At the MACE-MPA-0 (machine-learned potential) level, BAs [Fm-3m] shows a unit-cell volume (8 atoms) of 101.5 Å³.